Simulation summary

With r2SCAN+rVV10, we obtain for Bi2SnS4 (R-3m) a unit cell volume (hexagonal axes) of 538.0 Å³ and a number of formula units Z of 3.
Calculations on Al6 Si5 (R3̄c, #167) with DFT (r2SCAN) yield a volume of the conventional unit cell (hexagonal axes, Z = 6) of 1268 Å³.
Calculations on TiO₂ (titanium dioxide) (C2/m, #12) with hybrid DFT (HSE06) yield a volume of the conventional unit cell (18 atoms) of 209.4 Å³.
With PBE+D3(BJ), we obtain for Hf1 Te6 Ti1 V1 (P3m1, #156) a volume of the conventional unit cell (9 atoms) of 230.4 Å³.
With rVV10, we obtain for Hf1 Pt2 S2 Se4 (C2/m, #12) a unit cell volume (18 atoms) of 408.2 Å³.
Calculations on IrSbTe (P213) with LAK yield a conventional cell volume of 279.0 Å³, a number of formula units Z of 4 and a volume per atom of 23.25 Å³.
With DFT (PBEsol), we obtain for Cs2 P1 Rb1 (Fm3̄m, #225) a unit cell volume of 599.5 Å³ and a number of atoms in the cell of 16.
Calculations on F6 I1 Rb1 (R3̄m, #166) with TM yield a volume of the conventional unit cell (hexagonal axes, 24 atoms) of 400.8 Å³.
With SOGGA11-X, we obtain for I2 K1 Tl1 (R3̄m, #166) a cell volume V (hexagonal axes, 12 atoms) of 551.3 Å³ and a volume per atom of 45.94 Å³.
With r2SCAN+D3(BJ)-ATM, we obtain for Al1 As1 P1 Sb1 (R3m, #160) a conventional cell volume (hexagonal axes, Z = 6) of 630.5 Å³.
With PBE+U, we obtain for Li6MnV2F18 (P1) a conventional cell volume of 301.1 Å³, a number of atoms in the cell of 27 and a volume per atom of 11.15 Å³.
With DFT (PBEsol), we obtain for Al1 As1 In1 P1 (Pmm2, #25) a unit cell volume of 95.96 Å³ and a number of formula units Z of 1.